YAl2Ge2 (P-3m1); PBEsol; unit cell volume (Z = 1) 102.1 Å³
CdMg5S2Se4 (#1); HISS+SOC; unit cell volume (Z = 1) 303.3 Å³; volume per atom 25.27 Å³
AlLaSrO4 (#107); RPBE; unit cell volume (Z = 2) 186.8 Å³
Cs2GeBr2Cl4 (#139); r2SCAN+rVV10; unit cell volume 548.5 Å³; number of atoms in the cell 18
tetragonal YNbO4 (I41/a); r2SCAN-L; unit cell volume (24 atoms) 296.9 Å³
Pb2STe (#166); HSE06; unit cell volume (hexagonal axes) 728.2 Å³; number of formula units Z 6
delafossite CuScO2 (#166); MACE-MPA-0 (machine-learned potential); unit cell volume (hexagonal axes, Z = 3) 157.4 Å³
Al5P3Sb2 (R3m); PET-MAD-S 1.6+D3(BJ) (machine-learned potential); unit cell volume (hexagonal axes) 705.2 Å³; number of formula units Z 3
alpha2-AlTi3; PET-OMAD-S (machine-learned potential); unit cell volume 129.0 Å³; number of atoms in the cell 8; volume per atom 16.13 Å³
InCuMg5 (#123); r2SCAN; unit cell volume 145.8 Å³; number of atoms in the cell 7; volume per atom 20.83 Å³
V8TaZr3 (#160); HSE06; unit cell volume (hexagonal axes) 571.1 Å³; number of atoms in the cell 36
HfSi2N4 (#11); MACE-MPA-0 (machine-learned potential); unit cell volume 172.3 Å³; number of atoms in the cell 14; volume per atom 12.30 Å³